First-principles data

HSE06 predicts that Cu2BeSnS4 (I-42m, no. 121) has a phonon thermal conductivity in the direction of highest conductivity at 300 K from HSE06 Boltzmann transport calculations of 7.20 W/m-K.
HSE06 predicts that GeMoO4 (C2/m, no. 12) (temperature: 300) (remark: without scattering by spins) has a phonon thermal conductivity in the direction of highest conductivity at 300 K from HSE06 Boltzmann transport calculations of 31.76 W/m-K, a mean phonon thermal conductivity κ_ph at 300 K for isotopically pure material (Boltzmann transport, HSE06) of 30.05 W/m-K, a κ_ph(300 K) along a from HSE06 Boltzmann transport calculations of 25.15 W/m-K, a lattice contribution to the thermal conductivity along b at 300 K (Boltzmann transport, HSE06 hybrid functional) of 31.76 W/m-K and a HSE06 κ_ph(300 K) along the crystallographic c axis from the Peierls–Boltzmann equation of 29.49 W/m-K.
HSE06 predicts that chalcopyrite magnesium silicon arsenide (I-42d, no. 122) has a phonon thermal conductivity in the direction of highest conductivity at 300 K from HSE06 Boltzmann transport calculations of 19.93 W/m-K and a HSE06 isotope effect P = κ_pure/κ_nat − 1 on the lattice thermal conductivity at 300 K of 1.17 %.
HSE06 predicts that SrPt3O6 (Cmmm) (temperature: 300) has a phonon thermal conductivity in the direction of highest conductivity at 300 K from HSE06 Boltzmann transport calculations of 58.59 W/m-K, a mean phonon thermal conductivity κ_ph at 300 K for isotopically pure material (Boltzmann transport, HSE06) of 51.20 W/m-K, a four-phonon scattering rate normalized to the total rate for heat-carrying phonons at 300 K (BTE at the HSE06 level) of 5.9 %, a HSE06 BTE mean free path Λ_50 at 50% thermal conductivity accumulation at 300 K of 216.3 nm, a κ_ph(300 K) along a from HSE06 Boltzmann transport calculations of 47.21 W/m-K and a lattice contribution to the thermal conductivity along b at 300 K (Boltzmann transport, HSE06 hybrid functional) of 45.61 W/m-K.
HSE06+D3 gives ZrGeTe4 (Cmc21, no. 36) (temperature: 300) a phonon thermal conductivity in the direction of highest conductivity at 300 K from HSE06 Boltzmann transport calculations of 7.02 W/m-K, a mean phonon thermal conductivity κ_ph at 300 K for isotopically pure material (Boltzmann transport, HSE06) of 4.08 W/m-K, a four-phonon scattering rate normalized to the total rate for heat-carrying phonons at 300 K (BTE at the HSE06 level) of 4.0 %, a HSE06 BTE mean free path Λ_50 at 50% thermal conductivity accumulation at 300 K of 48.3 nm, a κ_ph(300 K) along a from HSE06 Boltzmann transport calculations of 7.02 W/m-K and a lattice contribution to the thermal conductivity along b at 300 K (Boltzmann transport, HSE06 hybrid functional) of 1.78 W/m-K.
HSE06 gives KPrTe2 (R-3m) a phonon thermal conductivity in the direction of highest conductivity at 300 K from HSE06 Boltzmann transport calculations of 2.71 W/m-K.
HSE06 predicts that vaterite-type YBO3 (C2/c) (temperature: 300) has a phonon thermal conductivity in the direction of highest conductivity at 300 K from HSE06 Boltzmann transport calculations of 7.97 W/m-K, a mean phonon thermal conductivity κ_ph at 300 K for isotopically pure material (Boltzmann transport, HSE06) of 6.54 W/m-K, a four-phonon scattering rate normalized to the total rate for heat-carrying phonons at 300 K (BTE at the HSE06 level) of 4.0 %, a HSE06 BTE mean free path Λ_50 at 50% thermal conductivity accumulation at 300 K of 63.5 nm, a κ_ph(300 K) along a from HSE06 Boltzmann transport calculations of 5.97 W/m-K and a lattice contribution to the thermal conductivity along b at 300 K (Boltzmann transport, HSE06 hybrid functional) of 5.64 W/m-K.